Compound; Theory; Remark; Minimum thermal conductivity κ_min at 300 K from the Cahill model [W/mK]; Cahill–Pohl κ_min(T → ∞) [W/mK]; Longitudinal sound speed cL [km/s]; Transverse sound speed cT [km/s]
amorphous tantalum niobium oxide (Nb/(Ta+Nb) = 0.47); r²SCAN+rVV10; "a learned potential made the glass; the cells have voids"; 0.71; 0.76; 3.97; 2.20
amorphous Si-La-O-N (cation ratio Si:La = 78:22, N/(N+O) = 0.35); r²SCAN+rVV10; a learned potential made the glass; 1.1; 1.2; 6.02; 3.32
amorphous Zr₀.₅₇Hf₀.₃₃Nb₀.₁Ox; r²SCAN+rVV10; a learned potential made the glass; 0.97; 1.1; 5.29; 2.74
amorphous Sb–Te–Se (36 at.% Sb, 38 at.% Te and 26 at.% Se); r²SCAN+rVV10; "a learned potential made the glass; its conductivities tend to be high"; 0.25; 0.25; 2.25; 1.21
amorphous Sn79Al7In7Zn7 oxide; r²SCAN+rVV10; a learned potential made the glass; 0.99; 1.1; 5.40; 2.74
amorphous In–Te–Se (7 at.% In, 24 at.% Te and 69 at.% Se); r²SCAN+rVV10; "a learned potential made the glass; its conductivities tend to be high"; 0.24; 0.25; 2.13; 1.15
amorphous Sb–Se–S (23 at.% Sb, 51 at.% Se and 26 at.% S); r²SCAN+rVV10; "a learned potential made the glass; its conductivities tend to be high"; 0.25; 0.26; 2.18; 1.14
amorphous Hf77Si23 oxynitride with 29% N; r²SCAN+rVV10; a learned potential made the glass; 0.93; 1.0; 4.82; 2.55
amorphous Ge–Te–S (15 at.% Ge, 15 at.% Te and 70 at.% S); r²SCAN+rVV10; "a learned potential made the glass; its conductivities tend to be high"; 0.30; 0.30; 2.44; 1.31
amorphous Ge–Sb–Te–Se (37 at.% Ge, 14 at.% Sb, 39 at.% Te and 10 at.% Se); r²SCAN+rVV10; "a learned potential made the glass; its conductivities tend to be high"; 0.30; 0.31; 2.58; 1.43
amorphous Al₀.₅₇Si₀.₂₃Mg₀.₂Ox; r²SCAN+rVV10; a learned potential made the glass; 1.3; 1.7; 7.34; 4.01
amorphous silicon-boron-carbon (15 at.% Si, 16 at.% B and 69 at.% C, 2.917 g/cm3); r²SCAN+rVV10; a learned potential made the glass; 1.8; 3.8; 12.5; 7.46